Simulation summary

r2SCAN gives BaPd5Bi3 (Cmcm) an energy above hull of 31 meV/atom, a cohesive energy of 3.73 eV/atom, a states at Fermi level of 0.43 per eV per atom, an unenhanced Sommerfeld coefficient of 9.18 mJ/(mol K²), a density of 10.22 g/cm³ and a formation energy with spin-orbit coupling of -0.411 eV/atom.

r2SCAN gives Sc9HfZr2 (P4/mmm) an energy above hull of 102 meV/atom, a cohesive energy of 4.41 eV/atom, a states at Fermi level of 1.18 per eV per atom, an unenhanced Sommerfeld coefficient of 33.4 mJ/(mol K²), a density of 4.39 g/cm³ and a formation energy with spin-orbit coupling of 0.093 eV/atom.

r2SCAN+rVV10 gives Na2AgAuTe2 (P-6m2) an energy above hull of 34 meV/atom, a cohesive energy of 2.95 eV/atom, a states at Fermi level of 0.014 per eV per atom, an unenhanced Sommerfeld coefficient of 0.18 mJ/(mol K²), a density of 6.53 g/cm³ and a formation energy with spin-orbit coupling of -0.569 eV/atom.

r2SCAN predicts that La3Mg4Ga4 (Immm) has an energy above hull of 8 meV/atom, a cohesive energy of 3.25 eV/atom, a states at Fermi level of 0.32 per eV per atom, an unenhanced Sommerfeld coefficient of 8.2 mJ/(mol K²) and a density of 4.95 g/cm³.